Simulation summary

Crystal & Symmetry & Functional & Volume [Å³ per atom] \\
\hline
K1 Li1 Na2 O8 S2 & C2/c, #15 & r2SCAN meta-GGA & 12.0 \\
K2ZnGeS4 & I-4 & r2SCAN meta-GGA & 25.1 \\